Compound; Space group; Theory; Result
As1 P3 Zr8; I4mm; MACE-MPA-0 (machine-learned potential); "cell volume (24 atoms) 439.7 Å³; volume per atom 18.32 Å³"
Ba1 P3 Pd3 Th2; P-6m2; r²SCAN; volume of the conventional unit cell (9 atoms) 195.4 Å³
rock-salt SrS; Fm-3m; r2SCAN-L; "cell volume V 217.9 Å³; number of formula units Z 4"
BaIrPtS4O2; C2; r²SCAN; unit cell volume (18 atoms) 370.8 Å³
Ba1 Ca1 O6 Ti2; P4/mmm; r2SCANh; "unit cell volume 119.8 Å³; number of formula units Z 1"
Ca1 Cd2 O4 Sn1; Aem2; MACE-MPA-0+D3(BJ) (machine-learned potential); "volume of the conventional unit cell 458.0 Å³; number of atoms in the cell 32; volume per atom 14.31 Å³"
N-phase NaNbO3; -; SevenNet-0 (machine-learned potential); unit cell volume (hexagonal axes, Z = 6) 377.3 Å³
Mn1 Si1 Ti1; Pnma; GGA-PBE; cell volume V (Z = 4) 162.8 Å³
F1 La1; P-3; r²SCAN; "unit cell volume 1542 Å³; number of atoms in the cell 72; volume per atom 21.42 Å³"
Cu1 F1 Se1 Sr1; P4/nmm; LDA; "unit cell volume 134.6 Å³; number of formula units Z 2"
O9 Sc2 V4; P-3c1; r²SCAN; "volume of the conventional unit cell 317.4 Å³; number of formula units Z 2"
Lu4 O5; C2; r²SCAN; "unit cell volume 1118 Å³; number of atoms in the cell 72; volume per atom 15.53 Å³"